Computed values

The (20-1) surface of Y4Ga2O9 (P21/c) was studied in r²SCAN, where its adsorption energy of whole H2 in r2SCAN equals -0.24 eV.